Q: What does r2SCAN give for La3CCl3 in I4132?
A: The net spin moment is 0.0 μB per atom.

Task: estimate the r²SCAN+rVV10 result for C12H16N2O in P-1.
Answer: per-atom electron population of the occupied N(2p) states 3.3 and centre of gravity of the occupied N 2p states with respect to the top of the valence band -5.77 eV